First-principles data

According to r2SCAN+rVV10, F6FeMnRb in Pmmm has a unit cell volume of 132.5 Å³, a number of formula units Z of 1 and a volume per atom of 14.72 Å³.

At the HSE06 hybrid DFT level, Ga2O6Sr3 in R-3c shows a unit cell volume (hexagonal axes, Z = 6) of 1037 Å³.

At the r2SCAN meta-GGA level, perovskite MnNdO3 shows a unit cell volume of 235.6 Å³ and a number of formula units Z of 4.

At the B3LYP level, K3NaSe8Sn3 in P4/nbm shows a unit cell volume (30 atoms) of 1026 Å³.